{"compound": "ordered NbAs0.5P0.5", "space_group": "No. 187", "method": "DFT (PBEsol)", "remark": "doubtful", "resistivity from phonons at 300 K (in the basal plane) [μΩ cm]": 37.73, "resistivity from phonons at 300 K (along c) [μΩ cm]": 13.80, "electron-phonon coupling constant λ": 0.086, "electrons' mean free path at 300 K [nm]": 20.34}